Calculated properties

orthorhombic LaAu (space group Cmcm, no. 63)
functional: PET-MAD-S 1.6 (machine-learned potential)
volume of the conventional unit cell: 220.7 Å³
number of atoms in the cell: 8

tetragonal Ba₂NbVO₆ (space group I4/mmm, no. 139)
functional: r2SCAN meta-GGA
volume of the conventional unit cell: 264.4 Å³
number of formula units Z: 2
volume per atom: 13.22 Å³

orthorhombic Cd₄HgSe₂Te₃ (space group Imm2, no. 44)
functional: Stillinger-Weber (force field)
volume of the conventional unit cell: 626.3 Å³
number of atoms in the cell: 20

monoclinic BaAs₂F₈ (space group C2/m, no. 12)
functional: vdW-DF-cx
volume of the conventional unit cell (22 atoms): 331.8 Å³
volume per atom: 15.08 Å³

hexagonal ZrCoSn (space group P6̄2m, no. 189)
functional: r2SCAN meta-GGA
volume of the conventional unit cell (9 atoms): 158.7 Å³

tetragonal Li₂SrSnS₄ (space group I4̄2m, no. 121)
functional: r2SCAN+rVV10
volume of the conventional unit cell: 352.5 Å³
number of formula units Z: 2

Fe3CoPt2 (space group P4/mmm)
functional: DFT (PBEsol)
volume of the conventional unit cell: 75.74 Å³
number of formula units Z: 1

trigonal Hf₃NbAl₂ (space group P3̄m1, no. 164)
functional: r2SCAN meta-GGA
volume of the conventional unit cell: 114.3 Å³
number of formula units Z: 1

tetragonal SrInAs (space group P4/nmm, no. 129)
functional: r2SCAN meta-GGA
volume of the conventional unit cell (Z = 2): 184.7 Å³
volume per atom: 30.78 Å³

CuFeI4 (space group I-4)
functional: r2SCAN+U
volume of the conventional unit cell: 449.3 Å³
number of atoms in the cell: 12

BIBO (bismuth triborate)
functional: revPBE
remark: it relaxed far from the starting structure
volume of the conventional unit cell (Z = 2): 260.6 Å³

monoclinic ordered Pd₅Zn₀.₅Hg₀.₅ (space group C2/m, no. 12)
functional: HISS
volume of the conventional unit cell: 365.1 Å³
number of atoms in the cell: 24

hexagonal V₅Ge₃ (space group P6₃/mcm, no. 193)
functional: r2SCAN+rVV10
volume of the conventional unit cell (Z = 2): 226.6 Å³

ThIr3Al2 (space group P6/mmm)
functional: DFT (PBE)
volume of the conventional unit cell: 105.2 Å³
number of atoms in the cell: 6
volume per atom: 17.53 Å³

GeVCSn (space group Pmm2)
functional: DFT (PBE)
volume of the conventional unit cell (4 atoms): 76.42 Å³

rhombohedral Sc₂InC (space group R3̄m, no. 166)
functional: HISS
volume of the conventional unit cell (hexagonal axes, 12 atoms): 221.6 Å³

rhombohedral Zr₂CoAuSn₂ (space group R3m, no. 160)
functional: DFT (PBEsol)
volume of the conventional unit cell (hexagonal axes): 364.8 Å³
number of atoms in the cell: 18

NiCoPtAl3 (space group P4mm)
functional: DFT (PBEsol)
volume of the conventional unit cell (Z = 1): 74.59 Å³

tetragonal lanthanum copper oxysulfide (LaCuOS) (space group P4/nmm, no. 129)
functional: SCAN
volume of the conventional unit cell (8 atoms): 133.9 Å³

BaLaPd4Ge2Si2 (space group P4/mmm)
functional: r2SCAN meta-GGA
volume of the conventional unit cell: 200.9 Å³
number of formula units Z: 1

orthorhombic Pb₃GeSn₂ (space group Imm2, no. 44)
functional: MACE-MPA-0 (machine-learned potential)
volume of the conventional unit cell (Z = 2): 439.9 Å³

rhombohedral calcium hexafluorosilicate (CaSiF₆) (space group R3̄, no. 148)
functional: optPBE-vdW
volume of the conventional unit cell (hexagonal axes, 24 atoms): 316.8 Å³

hexagonal lithium antimonide
functional: r2SCAN meta-GGA
volume of the conventional unit cell: 157.8 Å³
number of atoms in the cell: 8

rhombohedral Li₄Co₅O₁₀ (space group R3̄m, no. 166)
functional: r2SCAN meta-GGA
volume of the conventional unit cell (hexagonal axes, Z = 3): 470.2 Å³